Task: estimate the PET-MAD-S 1.6 (machine-learned potential) result for alpha-CaF₂.
Answer: orientation-averaged phonon thermal conductivity at 300 K 8.770 W m-1 K-1 and mean phonon thermal conductivity κph at 300 K, excluding phonon-isotope scattering 8.810 W m-1 K-1
Experimentally, it has a thermal conductivity of 9.7 W/(m K) (Kodak Irtran 3).

Q: What does r²SCAN+rVV10 give for SrSb₂SeF (P2₁/m)?
A: The volume per atom is 24.4 Å^3/atom.

Task: estimate the r²SCAN+rVV10 result for Ag2IBr (P4/mmm).
Answer: volume per atom 25.8 Å^3/atom

Q: What does HSEsol give for antifluorite Li₂Se (Fm3̄m) (at p = 8 GPa)?
A: The calculated band gap Eg is 3.56 eV.

Q: What does DFT-HSE06 give for Zn₂SeS (P4̄m2)?
A: The calculated smallest valence-to-conduction band separation at the same k-point is 2.76 eV.

Task: estimate the DFT-r2SCAN result for Mn₂NiPd (I4/mmm).
Answer: maximum on-site magnetic moment 3.90 μB, μ0M 0.00 T, absolute value of the spin polarization at EF 0.0 % and min(E_non-FM) − EFM -98.2 meV per magnetic atom

Q: What does DFT-PBEsol give for LaRu₂P₂ (I4/mmm)?
A: The logarithmic average phonon frequency ω_log is 12.4 meV, the London penetration depth λL in the clean limit is 57 nm, the ξ0 (clean limit) is 144 nm, the superconducting gap variation over the Fermi surface is 120 % and the λ × mean-squared phonon energy is 281 meV².

Q: What does DFT-r2SCAN give for NiH (Fm-3m)?
A: The volume per atom is 6.3 Å^3/atom.

Task: estimate the DFT (LDA) result for SrCaTe₂ (P4/mmm).
Answer: K0 41 GPa

Task: estimate the PET-OMAD-S (machine-learned potential) result for HfAu₂Al (Fm3̄m) (remark: without LO-TO splitting).
Answer: top zone-centre optical mode 201 cm⁻¹

Task: estimate the DFT-HSE06 result for Zr₃TiO₈ (C222).
Answer: calculated Eg^dir 4.586 eV

Q: What does r²SCAN+U fit to orders give for CoFe₃O₆ (Cm) (transition: Curie)?
A: The Curie temperature TC in the mean-field approximation (energy-mapping method) is 958 K and the Curie-Weiss temperature from energy mapping is -1311 K.